{"compound": "hexagonal BN", "system": "defect pair of Mg at the B position and Mg at the B position (Mg_B–Mg_B)", "method": "r²SCAN", "remark": "the host may rearrange around Mg_B–Mg_B(+1); Mg_B–Mg_B can rearrange into a lower defect", "(+/0) thermodynamic transition level above the valence band edge [eV]": 0.61}
{"compound": "Ca2Ga2Se2S3", "space_group": "#164", "system": "holes in the valence band", "method": "HSE06 + SOC", "thermoelectric power at 300 K and a carrier density of 1e+18 cm⁻³ [μV K⁻¹]": 517, "thermoelectric power at 300 K and a carrier density of 1e+19 cm⁻³ [μV K⁻¹]": 321, "thermoelectric power at 300 K and a carrier density of 1e+20 cm⁻³ [μV K⁻¹]": 154, "thermoelectric power at 300 K and a carrier density of 1e+21 cm⁻³ [μV K⁻¹]": 35}
{"compound": "Co3Ga2", "space_group": "#139", "method": "r2SCAN+rVV10", "volume [A^3/atom]": 11.5}
{"compound": "VSe5", "space_group": "#63", "system": "at 300 K", "method": "r2SCAN+rVV10", "remark": "metallic, and in good metals electrons carry most of the heat; the lattice part leaves out scattering by electrons, so may be too high", "lattice contribution to the thermal conductivity along a within one grain of size 100 nm [W/m-K]": 6.8, "lattice thermal conductivity κL of an individual 100 nm crystallite along the b axis [W/m-K]": 0.56, "grain-interior phonon thermal conductivity parallel to c at 100 nm grain size [W/m-K]": 2.9}
{"compound": "BaVSbO6", "space_group": "#163", "method": "r²SCAN", "highest polar LO phonon frequency [cm⁻¹]": 705}
{"compound": "CsHoZnTe3", "space_group": "#63", "method": "revTPSS", "ΔHf [eV atom⁻¹]": -1.12}
{"compound": "Mg4Ir7As6", "space_group": "Im-3m", "method": "r²SCAN", "orientation-averaged linear CTE (1000 K) [×10⁻⁶ K⁻¹]": 11.5, "orientation-averaged linear CTE (1300 K) [×10⁻⁶ K⁻¹]": 11.6}
{"compound": "Pt6Cu5Ge", "space_group": "Cmmm", "method": "r²SCAN", "ε1 at 633 nm": -3.9, "imaginary part of the dielectric function at 633 nm": 20}
{"compound": "Cs3DyEr2Te6", "space_group": "#12", "method": "r2SCAN+rVV10 shifted to the HSE06 gap", "remark": "4f levels left out", "calculated offset of the absorption onset above the band gap [eV]": 0.96, "direct absorption edge (α = 10 μm⁻¹) [eV]": 2.94, "α at 589 nm (direct transitions only) [per μm]": 0.00, "ideal PCE at 0.5 μm absorber thickness (direct transitions only) [%]": 4.1}
{"compound": "PdGeS3", "space_group": "C2/m", "system": "at 600 K", "method": "r2SCAN+rVV10", "Λ_median of heat-carrying phonons [nm]": 33, "median vg of heat-carrying phonons [km/s]": 2.7, "κ-weighted median phonon relaxation time [ps]": 9.9}
{"compound": "LiCa3RuO6", "space_group": "R-3c", "method": "r²SCAN", "Vzz(Li) [×10²¹ V/m²]": -0.023, "EFG asymmetry parameter η at the Li site": 0.00, "Li quadrupolar coupling magnitude [MHz]": 0.023, "frequency of the uppermost Li NQR line [MHz]": 0.011, "Vzz(Ca) [×10²¹ V/m²]": -1.60, "EFG asymmetry parameter η at the Ca site": 0.32}
{"compound": "LaAgZn2", "space_group": "#216", "method": "MACE-MPA-0 (machine-learned potential)", "GH [GPa]": 5.20, "Young's modulus (Voigt–Reuss–Hill average) [GPa]": 15.16, "elastic stiffness constant C11 [GPa]": 76.44, "elastic stiffness constant C12 [GPa]": 51.59, "elastic stiffness constant C44 [GPa]": 2.63, "Voigt-Reuss-Hill Poisson ratio ν_VRH": 0.458}
{"compound": "AcCuF6", "space_group": "#12", "system": "at 10 GPa", "method": "LDA", "magnetic moment per atom [Bohr magnetons per atom]": 0.00}
{"compound": "Na2LiAuSe2", "space_group": "Ibam", "method": "HSE", "calculated lowest direct bandgap [eV]": 3.54, "calculated Eg (with SOC) [eV]": 2.96, "calculated smallest direct gap including spin–orbit coupling (SOC) [eV]": 3.43}
{"compound": "Au5BiF8", "space_group": "C2/m", "method": "r²SCAN", "remark": "doubtful", "me* [m_0]": 0.67}
{"compound": "LaAuZn3", "space_group": "#107", "method": "r²SCAN", "Bader volume averaged over La sites [Å^3]": 22.7, "Bader volume averaged over Au sites [Å^3]": 26.4, "Bader volume averaged over Zn sites [Å^3]": 17.1}
{"compound": "Zr4CuSnC2", "space_group": "#187", "method": "r2SCAN+D3(BJ)+SOC", "volume [A^3/atom]": 16.8}
{"compound": "TaO2", "space_group": "#136", "system": "on the lattice of VO2", "method": "PET-OMat-S (machine-learned potential)", "remark": "doubtful: it relaxed to a cell whose proportions differ from the given one's by over 8%; without LO-TO splitting", "maximum zone-center phonon frequency (no LO-TO splitting) [cm⁻¹]": 845}
{"compound": "Ba3Mg2As2F4", "space_group": "#139", "method": "r²SCAN", "calculated band gap Eg [eV]": 2.03}
{"compound": "VMoS4", "space_group": "#187", "method": "r2SCAN+rVV10", "3d-projected local density of states at the Fermi level per eV per vanadium atom": 0.47, "4d-projected local density of states at the Fermi level per eV per molybdenum atom": 0.047, "3p-projected local density of states at the Fermi level per eV per sulfur atom": 0.032}
{"compound": "BiPdSbO6", "space_group": "#149", "system": "n-type carriers", "method": "r2SCAN + SOC", "remark": "The undoped crystal's own electrons and holes change the coefficient by 10 μV/K or more up to 10¹⁸ per cm³ at 900 K, and the second set's often at heavier doping and lower temperature too. Those values hang on the gap, and on giving electrons and holes the same relaxation time. r2SCAN usually makes a gap too narrow. HSE06 gives these bands a gap of 1.62 eV", "(PF/τ)_max (300 K, abs(S) ≥ 100 μV/K) [×10¹⁰ W/(m K² s)]": 3.0, "(PF/τ)_max (600 K, abs(S) ≥ 100 μV/K) [×10¹⁰ W/(m K² s)]": 9.1}
{"compound": "ZnS", "system": "diffusion of interstitial Mo, zinc-blende, q = +3, unpaired electrons: 3", "method": "r²SCAN", "remark": "this method missed its lab check", "3D migration barrier [eV]": 1.27}
{"compound": "Ca8N5", "space_group": "#216", "method": "r²SCAN", "stiffness matrix element C11 [GPa]": 77.0, "stiffness matrix element C12 [GPa]": 47.7, "stiffness matrix element C44 [GPa]": 37.3}
{"compound": "(CO2)(TeF6)2", "space_group": "#12", "method": "r2SCAN+rVV10", "density [g/cm³]": 3.70, "energy above the lowest-energy combination of other phases [meV/atom]": 7, "cohesive energy (E_coh) [eV atom⁻¹]": 3.77}
{"compound": "Co2Ni", "space_group": "Cmcm", "method": "PBEsol+DMFT at 600 K with a fixed double counting, paramagnetic", "calculated paramagnetic-phase band gap from dynamical mean-field theory [eV]": 0.0, "mass renormalisation factor within DMFT": 2.30, "Sommerfeld coefficient γ per formula unit from DMFT [mJ/(mol K²)]": 62.5, "largest equal-time local moment along one axis in DMFT [Bohr magnetons]": 1.64, "largest PM-state long-lived site magnetic moment along one axis calculated with DMFT [Bohr magnetons]": 0.90}
{"compound": "Ba3AuO", "space_group": "#12", "method": "r2SCAN+rVV10", "Vzz(O) [×10²¹ V/m²]": 2.68, "EFG asymmetry parameter η at the O site": 0.19, "O quadrupolar coupling magnitude [MHz]": 1.66, "frequency of the uppermost O NQR line [MHz]": 0.493}
{"compound": "Au2CuSn", "space_group": "#160", "system": "-0.5% biaxial strain in the (10-10) plane", "method": "r²SCAN", "lowest zone-center optical phonon frequency (negative if imaginary) [cm⁻¹]": 72.71}
{"compound": "Mg5Si", "space_group": "P21/m", "method": "r²SCAN", "density [g/cm³]": 1.84, "energy above the lowest-energy combination of other phases [meV/atom]": 148, "cohesive energy (E_coh) [eV atom⁻¹]": 2.16, "total density of states (TDOS) at EF [per eV per atom]": 0.29}
{"compound": "Rb2KTl3F6", "space_group": "#12", "method": "r²SCAN", "electron effective mass mn* (density of states) [m_0]": 1.0, "CB effective density of states at 300 K [cm⁻³]": 2.5e+19, "energy separation between the two lowest conduction bands [eV]": 0.31, "valence-band hole effective mass [m_0]": 5.0, "DOS effective mass m*_DOS (holes) [m_0]": 11, "VB effective density of states at 300 K [cm⁻³]": 9.5e+20}
{"compound": "Fe2Co5", "space_group": "#12", "method": "r2SCAN+DMFT at 600 K with a fixed double counting", "relative DMFT spectral weight of the magnetic ions at the poorer gap edge (taken as 0 for no gap or a gap set by a wide band) [%]": 0.00, "average long-lived magnetic moment of the Fe atoms from DMFT [Bohr magnetons]": 2.26}
{"compound": "ZnSn0.375Si0.625P2", "space_group": "#122", "system": "chemically disordered alloy", "method": "HSE", "calculated Eg (with SOC) [eV]": 1.96}
{"compound": "Ta4Nb5Mo", "space_group": "P4/mmm", "method": "r²SCAN", "CIE 1976 lightness": 77, "CIELAB a* (+ red, − green)": 1, "color parameter b*": -1, "C* value in CIELAB color space": 2}